Computed values

## Ba$_{2}$NaO$_{4}$Sc (P4/mmm, no. 123)
DFT (LDA) results
remark: doubtful
hole effective mass m$_{h}$* harmonically averaged over directions: 0.790 m₀

## ordered PbHg$_{3}$Se$_{2}$Te$_{1.5}$S$_{0.5}$ (Fmm2, no. 42), at the lattice parameters of Pb$_{2}$Cd$_{6}$Se$_{4}$Te$_{3}$S
DFT (r2SCAN) results
remark: doubtful
hole effective mass m$_{h}$* harmonically averaged over directions: 0.374 m₀

## C$_{12}$H$_{30}$I$_{4}$N$_{2}$ (C2/m, no. 12), at 1.5 GPa
hybrid DFT (HSE06) results
remark: doubtful
hole effective mass m$_{h}$* harmonically averaged over directions: 4.319 m₀

## BiGe$_{2}$S$_{6}$Sb (Cm, no. 8)
DFT-PBEsol results
hole effective mass m$_{h}$* harmonically averaged over directions: 0.370 m₀

## magnesium orthosilicate (P$\bar{3}$m1, no. 164), biaxially strained by -1.6% in the (0001) plane
DFT-PBEsol results
hole effective mass m$_{h}$* harmonically averaged over directions: 3.329 m₀
E$_{strained}$ − E$_{unstrained}$: 4.464 meV/atom
mean in-plane stress σ$_{∥}$ (positive = tensile): -4.033 GPa

## IrRh$_{3}$Sb$_{4}$Ti$_{4}$ (P$\bar{4}$3m, no. 215)
DFT (LDA) results
hole effective mass m$_{h}$* harmonically averaged over directions: 0.661 m₀

## ordered Mg$_{0.5}$Hg$_{0.5}$S (R3m, no. 160)
PBEsol+D3(BJ) results
hole effective mass m$_{h}$* harmonically averaged over directions: 0.281 m₀
G$_{Hill}$: 13.71 GPa
Hill Young's modulus E$_{H}$: 38.37 GPa
elastic constant C$_{11}$: 90.71 GPa
elastic constant C$_{12}$: 57.83 GPa

## ordered RbMgAs$_{0.5}$Sb$_{0.5}$ (P4mm, no. 99)
N12 results
remark: doubtful
hole effective mass m$_{h}$* harmonically averaged over directions: 0.485 m₀

## C7H7NO2Se4 (P21/c)
rMS-RPBEl results
hole effective mass m$_{h}$* harmonically averaged over directions: 2.747 m₀

## SiGeO4 (I-4), +3.6% shear strain between [100] and [001]
LMBJ results
remark: doubtful
hole effective mass m$_{h}$* harmonically averaged over directions: 7.569 m₀

## Ba2TlO3Br (P4/nmm)
GAM results
hole effective mass m$_{h}$* harmonically averaged over directions: 0.855 m₀

## CsF$_{6}$LiNi (P312, no. 149)
DFT (r2SCAN) results
remark: doubtful
hole effective mass m$_{h}$* harmonically averaged over directions: 7.482 m₀

## InBPSb (R3m)
DFT-PBEsol results
hole effective mass m$_{h}$* harmonically averaged over directions: 0.154 m₀
G$_{Hill}$: 46.49 GPa
Hill Young's modulus E$_{H}$: 116.1 GPa
elastic constant C$_{11}$: 142.0 GPa
elastic constant C$_{12}$: 40.98 GPa

## ordered Ta$_{0.5}$Nb$_{0.5}$BiO$_{5}$ (Amm2, no. 38)
r2SCAN+D3(BJ) results
remark: doubtful
hole effective mass m$_{h}$* harmonically averaged over directions: 2.829 m₀

## ordered GaSbTe$_{0.5}$S$_{1.5}$Se (P1, no. 1)
rev-vdW-DF2 results
remark: doubtful
hole effective mass m$_{h}$* harmonically averaged over directions: 1.320 m₀

## scandium niobate (I4$_{1}$/amd, no. 141)
SCAN results
hole effective mass m$_{h}$* harmonically averaged over directions: 1.372 m₀